DFT results

rhombohedral LaBN2 in R-3c, No. 167; r2SCAN; La 5d PDOS per atom integrated over occupied states 1.3; VBM-referenced center of mass of the occupied La 5d partial DOS -2.29 eV; La 4f PDOS per atom integrated over occupied states 0.2; VBM-referenced center of mass of the occupied La 4f partial DOS -1.54 eV; B 2p PDOS per atom integrated over occupied states 1.2; VBM-referenced center of mass of the occupied B 2p partial DOS -3.90 eV
CaY4Pt5 in P4/mmm; r2SCAN; Y 4d PDOS per atom integrated over occupied states 2.1; Y 4d-band center vs. EF (occupied states) -3.14 eV; Pt 5d PDOS per atom integrated over occupied states 9.1; Pt 5d-band center vs. EF (occupied states) -3.38 eV
tetragonal TiTaNb2 in P4/mmm, No. 123; r2SCAN; Ti 3d PDOS per atom integrated over occupied states 2.8; Ti 3d-band center vs. EF (occupied states) -1.23 eV; Ta 5d PDOS per atom integrated over occupied states 4.0; Ta 5d-band center vs. EF (occupied states) -1.64 eV; Nb 4d PDOS per atom integrated over occupied states 4.4; Nb 4d-band center vs. EF (occupied states) -1.65 eV
tetragonal V3CrMn2 in P4/mmm, No. 123; r2SCAN; V 3d PDOS per atom integrated over occupied states 3.9; V 3d-band center vs. EF (occupied states) -1.83 eV; Cr 3d PDOS per atom integrated over occupied states 5.2; Cr 3d-band center vs. EF (occupied states) -1.64 eV; Mn 3d PDOS per atom integrated over occupied states 5.9; Mn 3d-band center vs. EF (occupied states) -2.32 eV
tetragonal LuMn2Si2 in I4/mmm, No. 139; r2SCAN; Lu 5d PDOS per atom integrated over occupied states 2.4; Lu 5d-band center vs. EF (occupied states) -3.01 eV; Lu 4f PDOS per atom integrated over occupied states 14; Lu 4f-band center vs. EF (occupied states) -4.61 eV; Mn 3d PDOS per atom integrated over occupied states 5.9; Mn 3d-band center vs. EF (occupied states) -2.15 eV
La2AuZn2 in C2/m; r2SCAN; La 5d PDOS per atom integrated over occupied states 2.5; La 5d-band center vs. EF (occupied states) -1.80 eV; La 4f PDOS per atom integrated over occupied states 0.2; La 4f-band center vs. EF (occupied states) -1.46 eV; Au 5d PDOS per atom integrated over occupied states 9.6; Au 5d-band center vs. EF (occupied states) -4.99 eV
monoclinic Ni2Rh4IrPt2 in C2/m, No. 12; r2SCAN; Pt 5d PDOS per atom integrated over occupied states 8.9; Pt 5d-band center vs. EF (occupied states) -3.89 eV
orthorhombic Sc6IrGa2 in Immm, No. 71; r2SCAN; Sc 3d PDOS per atom integrated over occupied states 1.8; Sc 3d-band center vs. EF (occupied states) -1.32 eV; Ir 5d PDOS per atom integrated over occupied states 8.1; Ir 5d-band center vs. EF (occupied states) -2.76 eV; Ga 4s PDOS per atom integrated over occupied states 1.2; Ga 4s-band center vs. EF (occupied states) -6.42 eV
monoclinic LaRhSn3 in P2/m, No. 10; r2SCAN; La 5d PDOS per atom integrated over occupied states 2.1; La 5d-band center vs. EF (occupied states) -2.08 eV; La 4f PDOS per atom integrated over occupied states 0.1; La 4f-band center vs. EF (occupied states) -1.48 eV; Rh 4d PDOS per atom integrated over occupied states 8.5; Rh 4d-band center vs. EF (occupied states) -2.38 eV
monoclinic stannic selenite in P21/c, No. 14; r2SCAN; O 2p PDOS per atom integrated over occupied states 4.9; VBM-referenced center of mass of the occupied O 2p partial DOS -2.54 eV
triclinic HgIn2HfBr6 in P1, No. 1; r2SCAN+rVV10; Br 4p PDOS per atom integrated over occupied states 5.3; VBM-referenced center of mass of the occupied Br 4p partial DOS -3.11 eV
triclinic CoMoO3(SeO3)·H2O in P-1, No. 2; r2SCAN+U; Se 4p PDOS per atom integrated over occupied states 2.1; VBM-referenced center of mass of the occupied Se 4p partial DOS -5.05 eV; O 2p PDOS per atom integrated over occupied states 4.9; VBM-referenced center of mass of the occupied O 2p partial DOS -3.28 eV
RhPt2Au in R-3m; r2SCAN; Rh 4d PDOS per atom integrated over occupied states 8.1; Rh 4d-band center vs. EF (occupied states) -2.71 eV; Pt 5d PDOS per atom integrated over occupied states 9.0; Pt 5d-band center vs. EF (occupied states) -3.28 eV; Au 5d PDOS per atom integrated over occupied states 9.7; Au 5d-band center vs. EF (occupied states) -4.34 eV
orthorhombic K2CuNbSe4 in Fddd, No. 70; r2SCAN+rVV10; K 3p PDOS per atom integrated over occupied states 6.0; VBM-referenced center of mass of the occupied K 3p partial DOS -13.71 eV; Cu 3d PDOS per atom integrated over occupied states 9.7; VBM-referenced center of mass of the occupied Cu 3d partial DOS -1.91 eV; Nb 4d PDOS per atom integrated over occupied states 4.1; Se 4p PDOS per atom integrated over occupied states 4.7
orthorhombic germanous oxide in Pmn21, No. 31; r2SCAN+rVV10; Ge 4s PDOS per atom integrated over occupied states 1.4; VBM-referenced center of mass of the occupied Ge 4s partial DOS -6.09 eV; Ge 4p PDOS per atom integrated over occupied states 1.4; VBM-referenced center of mass of the occupied Ge 4p partial DOS -4.33 eV; O 2p PDOS per atom integrated over occupied states 4.9; VBM-referenced center of mass of the occupied O 2p partial DOS -5.38 eV
trigonal Sr2Au7Ga12 in P-3, No. 147; r2SCAN; Au 5d PDOS per atom integrated over occupied states 9.5; Au 5d-band center vs. EF (occupied states) -5.41 eV; Ga 4s PDOS per atom integrated over occupied states 1.3; Ga 4s-band center vs. EF (occupied states) -6.12 eV; Ga 4p PDOS per atom integrated over occupied states 2.2; Ga 4p-band center vs. EF (occupied states) -3.77 eV
monoclinic Cs3AcBi2Se6 in C2/m, No. 12; r2SCAN+rVV10; Ac 5f PDOS per atom integrated over occupied states 0.5; VBM-referenced center of mass of the occupied Ac 5f partial DOS -2.62 eV; Se 4p PDOS per atom integrated over occupied states 4.8; VBM-referenced center of mass of the occupied Se 4p partial DOS -1.22 eV
tetragonal La2Ni3IrSi4 in P-4m2, No. 115; r2SCAN; La 5d PDOS per atom integrated over occupied states 2.4; La 5d-band center vs. EF (occupied states) -2.97 eV; La 4f PDOS per atom integrated over occupied states 0.2; La 4f-band center vs. EF (occupied states) -2.11 eV; Ni 3d PDOS per atom integrated over occupied states 8.8; Ni 3d-band center vs. EF (occupied states) -2.32 eV
rhombohedral InSnSe2 in R-3m, No. 166; r2SCAN+rVV10; In 5s PDOS per atom integrated over occupied states 1.4; In 5s-band center vs. EF (occupied states) -4.46 eV; In 5p PDOS per atom integrated over occupied states 1.4; Sn 5s PDOS per atom integrated over occupied states 1.8; Sn 5s-band center vs. EF (occupied states) -6.30 eV; Sn 5p PDOS per atom integrated over occupied states 1.8
Mg2NiRhGe2 in Ibam; r2SCAN; Ni 3d PDOS per atom integrated over occupied states 8.9; Ni 3d-band center vs. EF (occupied states) -2.21 eV; Rh 4d PDOS per atom integrated over occupied states 8.5; Rh 4d-band center vs. EF (occupied states) -3.21 eV; Ge 4s PDOS per atom integrated over occupied states 1.6; Ge 4s-band center vs. EF (occupied states) -9.22 eV
monoclinic CoP2O7 in P21, No. 4; r2SCAN+U; Co 3d PDOS per atom integrated over occupied states 6.7; P 3p PDOS per atom integrated over occupied states 1.0; O 2p PDOS per atom integrated over occupied states 5.0
rhombohedral ScCo12B6 in R-3m, No. 166; r2SCAN; Sc 3d PDOS per atom integrated over occupied states 1.7; Sc 3d-band center vs. EF (occupied states) -2.32 eV; Co 3d PDOS per atom integrated over occupied states 7.8; Co 3d-band center vs. EF (occupied states) -2.38 eV; B 2p PDOS per atom integrated over occupied states 2.7; B 2p-band center vs. EF (occupied states) -4.50 eV
monoclinic HfZrTiNi2Pd2As4 in Pm, No. 6; r2SCAN; Hf 5d PDOS per atom integrated over occupied states 3.1; Hf 5d-band center vs. EF (occupied states) -3.24 eV; Zr 4d PDOS per atom integrated over occupied states 3.2; Zr 4d-band center vs. EF (occupied states) -3.06 eV; Ti 3d PDOS per atom integrated over occupied states 2.9; Ti 3d-band center vs. EF (occupied states) -2.20 eV
La3SeI7 in P3m1; r2SCAN+rVV10; La 5d PDOS per atom integrated over occupied states 1.7; La 4f PDOS per atom integrated over occupied states 0.2; VBM-referenced center of mass of the occupied La 4f partial DOS -0.69 eV; Se 4p PDOS per atom integrated over occupied states 4.6; VBM-referenced center of mass of the occupied Se 4p partial DOS -0.82 eV; I 5p PDOS per atom integrated over occupied states 5.3